According to DFT (r2SCAN), Pd₂AgSb (Fm3̄m, cubic) has a partial DOS of Pd 4d states at E_F per eV and Pd atom of 0.36, a partial DOS of Ag 4d states at E_F per eV and Ag atom of 0.071, a partial DOS of Sb 5s states at E_F per eV and Sb atom of 0.26 and a partial DOS of Sb 5p states at E_F per eV and Sb atom of 0.51.
At the DFT (r2SCAN) level, Sr₂CuAu₃Ga₄ (P4̄m2, tetragonal) shows an avg. Bader vol. (Sr) of 18.8 Å3, an avg. Bader vol. (Cu) of 18.0 Å3, an avg. Bader vol. (Au) of 27.5 Å3 and an avg. Bader vol. (Ga) of 17.5 Å3.
At the DFT (r2SCAN) level, ErHgGa (P6₃mc, hexagonal) shows a K_0 of 84 GPa.
At the B3LYP level, tetragonal RbH₂PO₄ shows a calculated energy gap of 7.3 eV.
At the DFT (r2SCAN) level, the (110) surface of TiFeCoGa (F4̄3m, cubic) (4.1 Å thick film) (remark: doubtful) shows a workfunction of 4.2 eV.
At the DFT (r2SCAN) level, LaCuZn₂Ga (Imm2, orthorhombic) shows a worst-axis ρ_0λ of 18.8 ×10⁻¹⁶ Ω m².
At the r2SCAN+rVV10 level, FeOCl-type ZrNI shows an a-axis hole mass m_h,a of 0.19 m_e, a hole eff. mass (c direction) of 1.4 m_e and a hole mass along the b-axis of 1.7 m_e.
According to DFT (r2SCAN), Y₂ZnO₄ (C2/m, monoclinic) has a specific heat at constant volume at 298 K of 0.459 J/(g K).
At the r2SCAN+rVV10 level, Rb₃SbS₃ (P2₁3, cubic) (at a temperature of 300 K) shows an upper cut-off frequency enclosing 50% of the integrated spectral thermal conductivity κ(ω) for 100 nm grains of 24 1/cm and an upper cut-off frequency enclosing 90% of the integrated spectral thermal conductivity κ(ω) for 100 nm grains of 52 1/cm.
According to hybrid DFT (HSE06), SrGaAtO6 (P-31c) has a calculated energy gap of 2.9 eV.
At the r2SCAN+rVV10 level, an Er(101̄0)/Ni₃S₂(101̄1) stack shows an ideal work of separation of 3.27 J m⁻², a minimum distance across the interface d_min of 2.56 Å and a Φ(Er) − Φ(Ni₃S₂) of -1.14 eV.
According to HSE06+D3(BJ), As(Se) (site 3 of 3) in Ga₄Se₃S (Pmc2₁, orthorhombic) (substitution level 1/12) has a calculated largest eigenvalue gap in the neighborhood of the Fermi level of 1.433 eV and a calculated occupied-unoccupied gap of 0.000 eV.
According to DFT (PBEsol), the (221) surface of A15 Nb3Ga (Pm-3n) has a workfunction of 4.0 eV.
At the DFT (r2SCAN) level, KLi₆BiO₆ (R3̄m, rhombohedral) (at a temperature of 300 K) shows an a-axis lattice thermal conductivity of 7.3 W m-1 K-1, a lattice thermal conductivity along the b axis of 7.3 W m-1 K-1 and a lattice thermal conductivity κ_l in the c direction of 7.5 W m-1 K-1.
According to PBEsol+DMFT at 600 K with a fixed double counting, In₂Nb₃S₆ (P6̄2m, hexagonal) has a proportion of states on the magnetic ions at the poorer edge of the DMFT band gap, defined as 0 if the gap is absent or set by a broad band of 0.00 %.
According to r2SCAN+rVV10, C₁₇H₁₉NO₂ (P2₁, monoclinic) has a C44 of 10.8 GPa, a C55 of 5.2 GPa, a C66 of 7.0 GPa, a C15 of 1.1 GPa, a C25 of -1.0 GPa and a C35 of 2.1 GPa.
At the rev-vdW-DF2 level, In₄SnTe₄ (Pa3̄, cubic) (remark: doubtful: it includes the strain energy of another functional's geometry) shows an E_form of -0.2 eV per atom.
According to DFT (r2SCAN), ScSe₂ (C2/m, monoclinic) has a conduction-band Fröhlich electron–phonon coupling constant of 0.825, an E_b (electron polaron) of 28 meV, a polaron effective mass m*_p (electron) of 0.58 m_e, a dimensionless Fröhlich hole–phonon coupling constant of 0.797, a hole-polaron binding energy E_b of 27 meV and an effective mass of the hole polaron of 0.50 m_e.
At the r2SCAN+U level, BaCu2V2O8 (I-42d) shows an energy above hull (E_hull) of 0.0 meV/atom and a ρ_calc of 4.92 g/cc.
According to DFT (r2SCAN), Cu₄Al₃ (Immm, orthorhombic) has a wavenumber of the lowest-lying optical phonon at the Brillouin zone centre (negative if imaginary) of 115.8 1/cm.
At the r2SCAN+rVV10 with HSE06 band edges level, Pd(001) on BN(110) (zinc blende structure) shows a Schottky barrier Φ_n of 3.18 eV.
At the HISS level, Rb₂KRhF₆ (Fm3̄m, cubic) shows a calculated energy gap of 6.1 eV.
At the DFT (r2SCAN) level, Y₈CP₃Se₃ (R3̄m, rhombohedral) shows an absorptive part ε_2 of the interband dielectric function averaged from 800 to 2500 nm of 8.1.
According to DFT (r2SCAN), YZnAl (Pnma) has a worst-axis ρ_0λ of 24.5 ×10⁻¹⁶ Ω m² and a spin polarization P of the electric current of 12 %.